Compound  Functional  Result
Pt3Te4(0001) (R-3m)/Pt(110) (Fm-3m) interface  r2SCAN+rVV10  work of separation 2.23 J/m²; shortest nearest-neighbour distance across the interface 2.47 Å; contact potential difference Φ(Pt3Te4) − Φ(Pt) -0.649 eV
PtAs2(110) (Pa-3)/MoTe2(0001) (P6_3/mmc) interface, fit 2  r2SCAN+rVV10  work of separation 0.398 J/m²; shortest nearest-neighbour distance across the interface 2.75 Å; interfacial dipole 0.531 eV
Li(110) on N-ended Ta2N(0001) (ε-Fe2N structure)  r2SCAN+rVV10  work of separation 2.58 J/m²; Wad (capped at 2γ_metal) 1.10 J/m²; angle of contact 0 degrees; metal–substrate distance 1.17 Å
LiBr(100) (Fm-3m)/Cu2HgGeS4(001) (I-42m) interface  r2SCAN+rVV10  work of separation 0.420 J/m²; shortest nearest-neighbour distance across the interface 2.71 Å; interfacial dipole -0.339 eV